{"compound": "ScTiBeSi2", "space_group": "P4/mbm", "method": "r2SCAN", "mean atomic volume [Å^3/atom]": 15}